{"formula": "Au10CoNi", "sg": "I4/mmm", "xc": "r2SCAN", "remark": "not the ground state", "ρ [g/cm^3]": 17.48, "mean distance to the closest neighbouring atom [angstrom]": 2.771, "lattice parameter along the a axis [angstrom]": 4.056, "cell parameter along the c axis [angstrom]": 24.09, "mean bond length between the Au site and its 12 nearest neighbours [angstrom]": 2.885}
{"formula": "HMn3O11Rh4", "sg": "P-6m2", "xc": "r2SCAN", "ρ [g/cm^3]": 6.52, "energy above the convex hull of competing phases [meV per atom]": 35, "cohesive energy (E_coh) [eV/atom]": 4.79, "N(EF) [per eV per atom]": 0.09}
{"formula": "FeNi3", "sg": "P4/mmm", "xc": "r2SCAN", "ρ [g/cm^3]": 8.88}
{"formula": "GaNi2S3", "sg": "Pnma", "xc": "r2SCAN", "ρ [g/cm^3]": 4.43, "energy above the convex hull of competing phases [meV per atom]": 66, "cohesive energy (E_coh) [eV/atom]": 4.05, "N(EF) [per eV per atom]": 0.37}
{"formula": "amorphous Si52Al35Y13 oxynitride with 15% N", "xc": "r²SCAN+rVV10", "remark": "a learned potential made the glass", "mass density [g/cm^3]": 3.129, "Young's modulus of elasticity [GPa]": 112.323, "average number of nearest neighbors per cation": 4.433, "mean nearest-neighbour bond distance [angstrom]": 1.834, "formation energy per atom [eV/atom]": -2.839}
{"formula": "As3La2MnRh4", "sg": "P-4m2", "xc": "r2SCAN", "ρ [g/cm^3]": 8.73}
{"formula": "FMoNiO4Rb", "sg": "C2/c", "xc": "r2SCAN", "ρ [g/cm^3]": 4.42, "cohesive energy (E_coh) [eV/atom]": 5.02}
{"formula": "Co3Rh5", "sg": "P63/mmc", "xc": "r2SCAN", "ρ [g/cm^3]": 11.12, "energy above the convex hull of competing phases [meV per atom]": 39, "cohesive energy (E_coh) [eV/atom]": 5.15, "N(EF) [per eV per atom]": 0.83}
{"formula": "Ir2NiW", "sg": "P4/mmm", "xc": "r2SCAN", "ρ [g/cm^3]": 18.99, "mean distance to the closest neighbouring atom [angstrom]": 2.669, "lattice parameter along the a axis [angstrom]": 3.853, "cell parameter along the c axis [angstrom]": 3.693, "mean bond length between the Ir site and its 12 nearest neighbours [angstrom]": 2.687}
{"formula": "HgRu2Y3", "sg": "P4/mmm", "xc": "r²SCAN+rVV10", "ρ [g/cm^3]": 8.73, "energy above the convex hull of competing phases [meV per atom]": -3, "cohesive energy (E_coh) [eV/atom]": 4.98, "N(EF) [per eV per atom]": 0.57}
{"formula": "amorphous Se70.1Ge16.5S13.4", "xc": "a learned potential", "mass density [g/cm^3]": 3.747, "number density [atoms/nm³]": 31.49, "average coordination number": 2.333}
{"formula": "amorphous La2O3-HfO2-PbO-TeO2 (molar ratio 41.8:44:7.1:7.1)", "xc": "r²SCAN+rVV10", "remark": "a learned potential made the glass", "mass density [g/cm^3]": 7.15}
{"formula": "amorphous SiO2-Al2O3-B2O3 (molar ratio 60.1:23.8:16.1)", "xc": "r²SCAN+rVV10", "remark": "a learned potential made the glass", "mass density [g/cm^3]": 2.402, "Young's modulus of elasticity [GPa]": 73.290, "average number of nearest neighbors per cation": 3.866, "mean nearest-neighbour bond distance [angstrom]": 1.632, "formation energy per atom [eV/atom]": -2.921}
{"formula": "CrMo2N4Nb", "sg": "P3m1", "xc": "r2SCAN", "ρ [g/cm^3]": 8.359, "mean distance to the closest neighbouring atom [angstrom]": 2.132, "lattice parameter along the a axis [angstrom]": 2.847}
{"formula": "amorphous Nb2O5-La2O3-ZrO2 (molar ratio 42.4:27.1:30.5)", "xc": "r²SCAN+rVV10", "remark": "a learned potential made the glass", "mass density [g/cm^3]": 5.150, "Young's modulus of elasticity [GPa]": 81.9, "average number of nearest neighbors per cation": 6.27, "mean nearest-neighbour bond distance [angstrom]": 2.196, "formation energy per atom [eV/atom]": -3.30}
{"formula": "NiO4Sr2", "sg": "I4/mmm", "xc": "r²SCAN+U", "ρ [g/cm^3]": 5.48, "N(EF) [per eV per atom]": 0.655}